Simulation summary

Compound	Symmetry	Functional	Result
Ca2Pt2Pd2P3	I-4m2	HSE06	unit-cell volume (18 atoms) 320.7 Å³
orthorhombic K2Li2BaNiAs2S2	Pmma, No. 51	r2SCAN	unit-cell volume 473.8 Å³; number of atoms in the cell 20
orthorhombic Zr2AgAu	Pmma, No. 51	r2SCAN	unit-cell volume 159.4 Å³; number of formula units Z 2
cubic W7Ta	Pm-3, No. 200	PBE	unit-cell volume (8 atoms) 133.4 Å³
orthorhombic Ca3Pt2Al3	Cmcm, No. 63	r2SCAN	unit-cell volume 724.5 Å³; number of formula units Z 4
tetragonal Pd4AgZn5	P4/mmm, No. 123	r2SCAN	unit-cell volume 142.7 Å³; number of formula units Z 1; volume per atom 14.27 Å³
orthorhombic SnCdSSe	Pmm2, No. 25	LDA	unit-cell volume (4 atoms) 117.1 Å³; volume per atom 29.28 Å³
Bi2O2S	Amm2	r2SCAN+D4	unit-cell volume 189.7 Å³; number of atoms in the cell 10
Sn2Hg2SeTe3	R3m	r2SCAN+rVV10	unit-cell volume (hexagonal axes) 673.4 Å³; number of formula units Z 3
hexagonal CaNi2B	P6_222, No. 180	r2SCAN	unit-cell volume 158.4 Å³; number of atoms in the cell 12
orthorhombic Al2SiO5	Imm2, No. 44	r2SCAN	unit-cell volume (16 atoms) 147.8 Å³
tetragonal Li2MgH4	P4_122, No. 91	r2SCAN+rVV10	unit-cell volume (28 atoms) 271.3 Å³
MnFe2Al3	Cmmm	r2SCAN	unit-cell volume (12 atoms) 185.7 Å³
NbCo2B2	Cmc21	r2SCAN	unit-cell volume (20 atoms) 192.0 Å³
rhombohedral Bi2FeAlO6	R3, No. 146	PBE	unit-cell volume (hexagonal axes) 368.4 Å³; number of atoms in the cell 30
rhombohedral Cs6OBr4	R-3c, No. 167	PET-OMAD-S (machine-learned potential)	unit-cell volume (hexagonal axes, Z = 6) 2724 Å³